DFT results

r2SCAN+SOC predicts that ScVFe (Imma) has a magnetic anisotropy energy density of 0.17 MJ/m³ and a magnetic anisotropy energy (MAE) of 0.025 meV per magnetic atom.

AM05 gives ruthenium silicide (Ru₃Si) (No. 225) a lowest zone-center optical phonon frequency (negative if imaginary) of 101.8 cm-1.

r2SCAN+rVV10 gives H1 I1 S1 U1 (No. 160) an energy above the convex hull of 76 meV/atom, an E_coh per atom of 4.40 eV per atom, a ρ of 7.13 g/cm3 and a formation energy with SOC of -1.182 eV per atom.

r2SCAN+rVV10 gives R-3m Bi2Se3(0001) on P3121 Te(10-10) an ideal work of separation of 0.23 J/m^2 and a shortest interatomic distance across the interface of 3.36 Å.

r2SCAN meta-GGA gives SrNiSn₃ intermetallic (No. 65) a bare conduction-electron plasma energy Ep of 3.99 eV, a lowest unscreened intraband plasma energy over electric-field directions of 2.52 eV, a position of the lowest plasmon resonance of 12.82 eV, a solar absorptance at zero transmittance of 46 %, a daylight transmittance of a 10 nm film of 24 % and a hyperbolic bandwidth of 0.00 eV.

CHGNet 0.3.0+D3(BJ) (machine-learned potential) gives As5 In6 N1 (No. 157) (+1% biaxial strain in the (10-10) plane, other dimensions held) a lowest zone-center optical phonon frequency (negative if imaginary) of 11.12 cm-1.

r2SCAN meta-GGA predicts that Ca3Al2P4 (C2/c) has a mean Bader charge on calcium atoms of 1.46 e, a mean Bader charge on aluminum atoms of 2.16 e and a mean Bader charge on phosphorus atoms of -2.18 e.

r2SCAN meta-GGA gives VPdPt intermetallic (No. 47) a computed Eg of 0.00 eV.

r2SCAN+U+rVV10 predicts that Rb2CaNiCl6 (R-3m) has an energy above the convex hull of 33 meV/atom and a ρ of 3.00 g/cm3.

r2SCAN meta-GGA gives Sc₅Pd₂Au intermetallic (No. 140) a net spin magnetic moment including spin–orbit interaction of 0.41 μB per formula unit.

PET-OMat-S (machine-learned potential) gives ordered Sn₁.₅Si₀.₅C₃ (No. 160) an elastic tensor component C11 of -113.3 GPa, an elastic tensor component C12 of 426.7 GPa, an elastic tensor component C13 of 63.68 GPa, an elastic tensor component C33 of 334.8 GPa and an elastic tensor component C44 of 25.30 GPa.

r2SCAN+SOC gives a (11-20)-oriented surface of niobium molybdenum aluminum carbide (Nb₃MoAl₂C₂) (No. 156) (4.6 Å film) (remark: doubtful: it includes the strain energy of another functional's geometry) a γ_surf of 2.61 J/m^2.

r2SCAN shifted to the HSE06 gap predicts that Ba5 Cl6 O4 Si1 (No. 15) has a n (λ = 589 nm, E at 32° to a) of 1.75, a n (E ∥ b, λ = 589 nm) of 1.75 and a 589 nm refractive index for polarization 17° off the c-axis of 1.76.

DFT (PBEsol) gives an iodine atom occupying a sulfur lattice site (site 2 of 3) in germanium(IV) sulfide (No. 43) (1 in 24) a length of lattice vector a of 11.60 Å, a lattice parameter b of 22.42 Å, a c of 7.786 Å, a ⟨dNN⟩ (dopant site, 2-fold coordination) of 2.840 Å and a ΔV_atom/V_atom of 2.086 %.

r2SCAN+rVV10 gives Cm₂Sb (No. 139) a net spin magnetic moment including spin–orbit interaction of 15.35 μB per formula unit.

HSE06 hybrid DFT predicts that n-type carriers in terbium iridium silicide (TbIrSi₃) (No. 107) has a thermopower at 900 K for a doping level of 1e+18 cm⁻³ of 5 μV/K, a thermopower at 900 K for a doping level of 1e+19 cm⁻³ of 5 μV/K, a thermopower at 900 K for a doping level of 1e+20 cm⁻³ of 5 μV/K and a thermopower at 900 K for a doping level of 1e+21 cm⁻³ of 5 μV/K.